Simulation summary

DFT-r2SCAN predicts that CsKBrI (R3m) (-1% [0001] uniaxial strain) has a mean transverse strain ε_trans of 0.393 %.
DFT-r2SCAN gives Ba3NiO4 (R-3c) (+2.4% [11-20] uniaxial strain) a mean transverse strain ε_trans of -0.764 %.
r2SCAN+D3(BJ) gives Ga7AlTe2Se6 (P3m1) (-2% [1-100] uniaxial strain) a mean transverse strain ε_trans of 0.465 %.
r2SCAN+D3(BJ) predicts that As4Se3 (R-3m) (+1.5% [1-100] uniaxial strain) has a mean transverse strain ε_trans of -0.729 %.